* Sr2Pt3AgBi4 in P-4m2: r2SCAN+rVV10 field gradient Vzz (Sr) -1.11 ×10²¹ V/m², field gradient's asymmetry (Sr) 0.95, quadrupole coupling size (Sr) 8.18 MHz, highest NQR line (Sr) 1.26 MHz, field gradient Vzz (Ag) -1.33 ×10²¹ V/m², field gradient's asymmetry (Ag) 0.00
* BiO6PtRa in P312: r2SCAN meta-GGA field gradient Vzz (O) -12.8 ×10²¹ V/m², field gradient's asymmetry (O) 0.66, quadrupole coupling size (O) 7.93 MHz, highest NQR line (O) 2.22 MHz
* Ag3As2Ba in C2/m: r2SCAN meta-GGA field gradient Vzz (Ba) -1.68 ×10²¹ V/m², field gradient's asymmetry (Ba) 0.94, quadrupole coupling size (Ba) 9.57 MHz, highest NQR line (Ba) 5.44 MHz
* Ni4P4V5 in I4/m: r2SCAN meta-GGA field gradient Vzz (Ni) -2.44 ×10²¹ V/m², field gradient's asymmetry (Ni) 0.58, quadrupole coupling size (Ni) 9.56 MHz, highest NQR line (Ni) 5.04 MHz, field gradient Vzz (P) 1.34 ×10²¹ V/m², field gradient's asymmetry (P) 0.86
* Mo5P2Si in Immm: r2SCAN meta-GGA field gradient Vzz (Si) -2.58 ×10²¹ V/m², field gradient's asymmetry (Si) 0.21, field gradient Vzz (P) 2.11 ×10²¹ V/m², field gradient's asymmetry (P) 0.28
* Ag4BaSb3 in P4/mmm: r2SCAN+rVV10 field gradient Vzz (Ba) 0.06 ×10²¹ V/m², field gradient's asymmetry (Ba) 0.00, quadrupole coupling size (Ba) 0.367 MHz, highest NQR line (Ba) 0.183 MHz, field gradient Vzz (Ag) 1.75 ×10²¹ V/m², field gradient's asymmetry (Ag) 0.39
* Pt7AlSn2 in I4/mmm: r2SCAN meta-GGA field gradient Vzz (Al) -0.66 ×10²¹ V/m², field gradient's asymmetry (Al) 0.00, quadrupole coupling size (Al) 2.34 MHz, highest NQR line (Al) 0.701 MHz, field gradient Vzz (Sn) -8.76 ×10²¹ V/m², field gradient's asymmetry (Sn) 0.00
* AcCl6KPb in P4_2nm: r2SCAN+rVV10 field gradient Vzz (K) 0.77 ×10²¹ V/m², field gradient's asymmetry (K) 0.28, quadrupole coupling size (K) 1.13 MHz, highest NQR line (K) 0.572 MHz, field gradient Vzz (Pb) 4.68 ×10²¹ V/m², field gradient's asymmetry (Pb) 0.78
* Sr3Al2Sn3 in Cmcm: r2SCAN meta-GGA field gradient Vzz (Al) -0.53 ×10²¹ V/m², field gradient's asymmetry (Al) 0.91, quadrupole coupling size (Al) 1.89 MHz, highest NQR line (Al) 0.508 MHz
* Cs2Ga9Rb in I-4m2: r2SCAN meta-GGA field gradient Vzz (Cs) -7.65 ×10²¹ V/m², field gradient's asymmetry (Cs) 0.05, quadrupole coupling size (Cs) 0.635 MHz, highest NQR line (Cs) 0.136 MHz, field gradient Vzz (Rb) -3.58 ×10²¹ V/m², field gradient's asymmetry (Rb) 0.00
* Au3InGa2 in P21/m: r2SCAN meta-GGA field gradient Vzz (In) 6.88 ×10²¹ V/m², field gradient's asymmetry (In) 0.59, quadrupole coupling size (In) 128 MHz, highest NQR line (In) 20.8 MHz
* C2Nb4SnZn in P-6m2: r2SCAN meta-GGA field gradient Vzz (C) 0.07 ×10²¹ V/m², field gradient's asymmetry (C) 0.00
* Al4Fe5W in P4/mmm: r2SCAN meta-GGA field gradient Vzz (W) 9.28 ×10²¹ V/m², field gradient's asymmetry (W) 0.00
* Ba2La2MnO12W2 in R-3m: r2SCAN+U field gradient Vzz (W) 15.5 ×10²¹ V/m², field gradient's asymmetry (W) 0.00
* CuAgAu2 in P4/mmm: r2SCAN meta-GGA field gradient Vzz (Cu) -0.75 ×10²¹ V/m², field gradient's asymmetry (Cu) 0.00, quadrupole coupling size (Cu) 3.98 MHz, highest NQR line (Cu) 1.99 MHz, field gradient Vzz (Ag) -2.26 ×10²¹ V/m², field gradient's asymmetry (Ag) 0.00
* CSiV2 in P6_3/mmc: r2SCAN meta-GGA field gradient Vzz (C) -0.05 ×10²¹ V/m², field gradient's asymmetry (C) 0.00
* Ba2NO3Ta in Cmcm: r2SCAN meta-GGA field gradient Vzz (Ba) -5.36 ×10²¹ V/m², field gradient's asymmetry (Ba) 0.01, quadrupole coupling size (Ba) 30.6 MHz, highest NQR line (Ba) 15.3 MHz, field gradient Vzz (Ta) 3.40 ×10²¹ V/m², field gradient's asymmetry (Ta) 0.97
* Cu4Ge2Zr3 in P-62m: r2SCAN meta-GGA field gradient Vzz (Zr) -3.05 ×10²¹ V/m², field gradient's asymmetry (Zr) 0.12, quadrupole coupling size (Zr) 13.0 MHz, highest NQR line (Zr) 3.88 MHz, field gradient Vzz (Ge) -5.14 ×10²¹ V/m², field gradient's asymmetry (Ge) 0.00
* Ba4Bi5Sn2 in P2/m: r2SCAN+rVV10 field gradient Vzz (Sn) -17.4 ×10²¹ V/m², field gradient's asymmetry (Sn) 0.44
* FNZn2 in I-42d: r2SCAN meta-GGA field gradient Vzz (Zn) -17.3 ×10²¹ V/m², field gradient's asymmetry (Zn) 0.33, quadrupole coupling size (Zn) 51.0 MHz, highest NQR line (Zn) 15.0 MHz, field gradient Vzz (N) 0.39 ×10²¹ V/m², field gradient's asymmetry (N) 0.00
* HfPd2Pt in Cmcm: r2SCAN meta-GGA field gradient Vzz (Hf) -8.11 ×10²¹ V/m², quadrupole coupling size (Hf) 660 MHz, highest NQR line (Hf) 141 MHz, field gradient Vzz (Pd) 7.54 ×10²¹ V/m², field gradient's asymmetry (Pd) 0.26
* AgB4Mn3O12 in R32: r2SCAN+U field gradient Vzz (Ag) -2.36 ×10²¹ V/m², field gradient's asymmetry (Ag) 0.00, field gradient Vzz (Mn) -1.31 ×10²¹ V/m², field gradient's asymmetry (Mn) 0.87, quadrupole coupling size (Mn) 10.4 MHz, highest NQR line (Mn) 2.81 MHz
* HfRb3Sc3Se8 in R-3m: r2SCAN+rVV10 field gradient Vzz (Rb) -6.84 ×10²¹ V/m², field gradient's asymmetry (Rb) 0.54, quadrupole coupling size (Rb) 22.1 MHz, highest NQR line (Rb) 11.6 MHz, field gradient Vzz (Sc) -0.40 ×10²¹ V/m², field gradient's asymmetry (Sc) 0.32
* AgNa3S6U2 in C2/m: r2SCAN meta-GGA field gradient Vzz (Ag) 2.38 ×10²¹ V/m², field gradient's asymmetry (Ag) 0.05
* Mg2In2Bi in P-1: r2SCAN+rVV10 field gradient Vzz (Mg) 0.17 ×10²¹ V/m², field gradient's asymmetry (Mg) 0.55, quadrupole coupling size (Mg) 0.838 MHz, highest NQR line (Mg) 0.239 MHz, field gradient Vzz (In) 6.82 ×10²¹ V/m², field gradient's asymmetry (In) 0.13
* GeSe3Y4 in Cmmm: r2SCAN meta-GGA field gradient Vzz (Ge) -0.58 ×10²¹ V/m², field gradient's asymmetry (Ge) 0.93, quadrupole coupling size (Ge) 2.77 MHz, highest NQR line (Ge) 0.428 MHz
* AlGaSrTe4 in P4/nbm: r2SCAN+rVV10 field gradient Vzz (Sr) 1.67 ×10²¹ V/m², field gradient's asymmetry (Sr) 0.00, quadrupole coupling size (Sr) 12.3 MHz, highest NQR line (Sr) 2.06 MHz, field gradient Vzz (Ga) -0.51 ×10²¹ V/m², field gradient's asymmetry (Ga) 0.00
* LaPt2Si2Y in P-3m1: r2SCAN meta-GGA field gradient Vzz (La) -9.48 ×10²¹ V/m², field gradient's asymmetry (La) 0.00, quadrupole coupling size (La) 47.2 MHz, highest NQR line (La) 10.1 MHz, field gradient Vzz (Y) -2.73 ×10²¹ V/m², field gradient's asymmetry (Y) 0.00
* NaDyS2 in R-3m: r2SCAN meta-GGA field gradient Vzz (Na) -0.139 ×10²¹ V/m², field gradient's asymmetry (Na) 0.00, quadrupole coupling size (Na) 0.351 MHz, highest NQR line (Na) 0.175 MHz, field gradient Vzz (S) -0.035 ×10²¹ V/m², field gradient's asymmetry (S) 0.00
* Ga2In3Ni4 in C2/m: r2SCAN meta-GGA field gradient Vzz (Ga) 14.6 ×10²¹ V/m², field gradient's asymmetry (Ga) 0.28, quadrupole coupling size (Ga) 60.2 MHz, highest NQR line (Ga) 30.5 MHz
* Fe2Pt8Ga in C2/m: r2SCAN meta-GGA field gradient Vzz (Fe) -1.27 ×10²¹ V/m², field gradient's asymmetry (Fe) 0.21, field gradient Vzz (Ga) -4.33 ×10²¹ V/m², field gradient's asymmetry (Ga) 0.09, quadrupole coupling size (Ga) 17.9 MHz, highest NQR line (Ga) 8.96 MHz
* BrSrTeTl in R3m: r2SCAN+rVV10 field gradient Vzz (Tl) -2.48 ×10²¹ V/m², field gradient's asymmetry (Tl) 0.00, field gradient Vzz (Sr) 1.46 ×10²¹ V/m², field gradient's asymmetry (Sr) 0.00, quadrupole coupling size (Sr) 10.7 MHz, highest NQR line (Sr) 1.79 MHz